orthorhombic BFeSi (space group Pnnm), double counting: fixed, bands: pbesol, kelvin: 600 by PBEsol+DMFT at 600 K with a fixed double counting, paramagnetic → paramagnet's gap by DMFT 0.0 eV, mass enhancement by DMFT 1.50, electronic heat capacity coefficient γ by DMFT, per formula unit 5.6 mJ/(mol K²), paramagnet's largest lasting local moment along one axis by DMFT 0.32 μB, largest instantaneous local moment along one axis by DMFT 1.75 μB
orthorhombic Ag2Rb2Te4V (space group C222) by r²SCAN+rVV10 → sizes of spin moments (with spin-orbit coupling, V) 1.42 μB, net spin moment (with spin-orbit coupling) 1.02 μB per formula unit
CoNi7 (space group Fm-3m) by DFT-r2SCAN → net magnetic moment 0.9 μB/atom
cubic Ca8Pd (space group Fm-3m) by DFT-HSE06 (remark: without LO-TO splitting) → highest zone-center phonon frequency 196 cm-1
monoclinic Fe3Ni4Pt (space group C2/m) by DFT (LDA) → computed band gap 0.0 eV
tetragonal Cd5Sr6 (space group I4/mmm) by DFT-r2SCAN → formation energy -0.3 eV/atom
a-Si36.36O45.45N18.18, Nb_Si defect, mean across sites by DFT-HSE06 (remark: this method missed its lab check in oxides; a learned potential made the glass; HSE06 spreads holes too much in silica) → vertical level above valence band (charge -1 to 0) 2.64 eV, vertical level below conduction band (charge -1 to 0) 2.90 eV
Y2MnAl3 (space group P63/mmc) by DFT-r2SCAN (remark: metallic, and in good metals electrons carry most of the heat) → bulk over shear modulus 1.23, longitudinal sound speed 6.17 km/s, transverse sound speed 3.86 km/s, mean sound speed 4.25 km/s, Debye temperature 465 K, minimum lattice thermal conductivity 1.0 W/(m K)
trigonal Cd3Se2Te (space group P31m) by N12 → volume 30 Å³/atom
tetragonal FLiN8Si4Sr4 (space group P4nc) by DFT-r2SCAN → field gradient Vzz (Li) 0.156 ×10²¹ V/m², field gradient's asymmetry (Li) 0.00, quadrupole coupling size (Li) 0.151 MHz, highest NQR line (Li) 0.076 MHz, field gradient Vzz (Sr) 8.75 ×10²¹ V/m², field gradient's asymmetry (Sr) 0.50
Pt4SiGe (space group Imma) by vdW-DF3-opt2 → formation energy -0.4 eV/atom
orthorhombic AuBaPuTe3 (space group Cmcm) by DFT-HSE06 → computed least direct gap 1.32 eV